Calculated properties

formula  symmetry  functional  result
Ga2BP3  P3m1  r2SCAN meta-GGA  cell volume V (6 atoms) 104.0 Å³
Mg4SeTe3  P3m1  DFT (PBE)  unit-cell volume 259.9 Å³; number of formula units Z 1; volume per atom 32.48 Å³
PbCu2O3  Cmmm  DFT (PBEsol)  unit cell volume (Z = 2) 161.8 Å³
LaCuGaGe  Cmcm  r2SCAN meta-GGA  unit cell volume 320.0 Å³; number of formula units Z 4
Co2PtNi2  I4/mmm  PET-OMat-S (machine-learned potential)  conventional cell volume (Z = 2) 119.2 Å³; volume per atom 11.92 Å³
InVO4  P21/m  r2SCAN meta-GGA  unit cell volume 125.3 Å³; number of formula units Z 2
Zr4TiN5  I4/m  r2SCAN meta-GGA  cell volume (20 atoms) 232.2 Å³
SnGeSi  C2/m  DFT-LDA  cell volume V (Z = 4) 291.3 Å³; volume per atom 24.28 Å³
Pd3S4Cl2  C2/m  rev-vdW-DF2  volume of the conventional unit cell 367.7 Å³; number of formula units Z 2
SnO  Pmn21  r2SCAN+rVV10  volume of the conventional unit cell (Z = 2) 76.12 Å³
RaBa3Ta2O9  P-6  r2SCAN meta-GGA  unit-cell volume (15 atoms) 270.8 Å³
Ba5Ta4O15  P-3m1  revTPSS  unit cell volume (Z = 1) 344.2 Å³